r2SCAN+U gives orthorhombic K<sub>2</sub>Mn(SO<sub>4</sub>)F<sub>3</sub> (Pbcn, orthorhombic) (remark: elastically unstable) a stiffness coefficient c<sub>11</sub> of 56.2 GPa, a stiffness coefficient c<sub>12</sub> of 28.6 GPa, a stiffness coefficient c<sub>13</sub> of 17.5 GPa, a stiffness coefficient c<sub>22</sub> of 56.7 GPa, a stiffness coefficient c<sub>23</sub> of 21.7 GPa and a stiffness coefficient c<sub>33</sub> of 61.4 GPa. r²SCAN gives Ruddlesden-Popper Sr2HfO4 (I4/mmm) a stiffness coefficient c<sub>11</sub> of 280 GPa, a stiffness coefficient c<sub>12</sub> of 48.6 GPa, a stiffness coefficient c<sub>13</sub> of 73.4 GPa, a stiffness coefficient c<sub>33</sub> of 248 GPa, a stiffness coefficient c<sub>44</sub> of 65.8 GPa and a stiffness coefficient c<sub>66</sub> of 62.2 GPa. r2SCAN+rVV10 predicts that tetragonal BaSrTe<sub>2</sub> (P4/mmm, tetragonal) has a stiffness coefficient c<sub>11</sub> of 60.0 GPa, a stiffness coefficient c<sub>12</sub> of 33.1 GPa, a stiffness coefficient c<sub>13</sub> of 9.6 GPa, a stiffness coefficient c<sub>33</sub> of 83.6 GPa, a stiffness coefficient c<sub>44</sub> of 13.6 GPa and a stiffness coefficient c<sub>66</sub> of 36.9 GPa. r²SCAN gives monoclinic Bi<sub>2</sub>ScAlO<sub>6</sub> (P2<sub>1</sub>/c, monoclinic) a stiffness coefficient c<sub>44</sub> of 100 GPa, a stiffness coefficient c<sub>55</sub> of 88.8 GPa, a stiffness coefficient c<sub>66</sub> of 80.1 GPa, a stiffness coefficient c<sub>15</sub> of -6.6 GPa, a stiffness coefficient c<sub>25</sub> of -4.3 GPa and a stiffness coefficient c<sub>35</sub> of 10.9 GPa. r²SCAN predicts that hexagonal PdBi (P6<sub>3</sub>/mmc, hexagonal) has a stiffness coefficient c<sub>11</sub> of 126 GPa, a stiffness coefficient c<sub>12</sub> of 94.2 GPa, a stiffness coefficient c<sub>13</sub> of 80.5 GPa, a stiffness coefficient c<sub>33</sub> of 136 GPa and a stiffness coefficient c<sub>44</sub> of 40.1 GPa. r²SCAN gives monoclinic Sc<sub>6</sub>CS<sub>5</sub> (C2/m, monoclinic) a stiffness coefficient c<sub>11</sub> of 198 GPa, a stiffness coefficient c<sub>12</sub> of 54.9 GPa, a stiffness coefficient c<sub>13</sub> of 66.8 GPa, a stiffness coefficient c<sub>22</sub> of 194 GPa, a stiffness coefficient c<sub>23</sub> of 65.9 GPa and a stiffness coefficient c<sub>33</sub> of 188 GPa. r²SCAN gives RhGaSb (F-43m) a stiffness coefficient c<sub>11</sub> of 160 GPa, a stiffness coefficient c<sub>12</sub> of 107 GPa and a stiffness coefficient c<sub>44</sub> of 24.5 GPa. r²SCAN predicts that AgCrHfS4 (Imma) has a stiffness coefficient c<sub>11</sub> of 118 GPa, a stiffness coefficient c<sub>12</sub> of 52.5 GPa, a stiffness coefficient c<sub>13</sub> of 66.2 GPa, a stiffness coefficient c<sub>22</sub> of 146 GPa, a stiffness coefficient c<sub>23</sub> of 68.8 GPa and a stiffness coefficient c<sub>33</sub> of 101 GPa. r²SCAN predicts that triclinic BaAg<sub>2</sub>AlF<sub>8</sub> (P-1, triclinic) has a stiffness coefficient c<sub>45</sub> of 0.8 GPa, a stiffness coefficient c<sub>46</sub> of -1.4 GPa and a stiffness coefficient c<sub>56</sub> of -8.2 GPa. r2SCAN+rVV10 gives BiCdO2Cl (P21/m) a stiffness coefficient c<sub>11</sub> of 71.1 GPa, a stiffness coefficient c<sub>12</sub> of 43.6 GPa, a stiffness coefficient c<sub>13</sub> of 34.6 GPa, a stiffness coefficient c<sub>22</sub> of 122 GPa, a stiffness coefficient c<sub>23</sub> of 59.0 GPa and a stiffness coefficient c<sub>33</sub> of 105 GPa. r2SCAN+rVV10 gives rhombohedral Ba<sub>4</sub>CaSe<sub>5</sub> (R-3m, rhombohedral) a stiffness coefficient c<sub>11</sub> of 71.7 GPa, a stiffness coefficient c<sub>12</sub> of 23.8 GPa, a stiffness coefficient c<sub>13</sub> of 31.2 GPa, a stiffness coefficient c<sub>33</sub> of 68.0 GPa, a stiffness coefficient c<sub>44</sub> of 34.2 GPa and a stiffness coefficient c<sub>14</sub> of 10.8 GPa. r²SCAN gives cubic TiZn<sub>7</sub> (Fm-3m, cubic) a stiffness coefficient c<sub>11</sub> of 122 GPa, a stiffness coefficient c<sub>12</sub> of 84.2 GPa and a stiffness coefficient c<sub>44</sub> of 50.5 GPa.